Simulation summary

| compound | symmetry | functional | result |
|---|---|---|---|
| FeHf2 | I4/mcm, no. 140 | DFT-r2SCAN | Neel temperature 107 K; mean field temperature 132 K; magnon bandwidth 81 meV; fastest magnon speed 32 km/s; slowest magnon speed 25 km/s |
| AuF6Ti | P-1, no. 2 | r2SCAN+U+rVV10 | Neel temperature 16 K; mean field temperature 25 K; Curie Weiss temperature -23 K; magnon bandwidth 13 meV; fastest magnon speed 11 km/s; slowest magnon speed 1.6 km/s |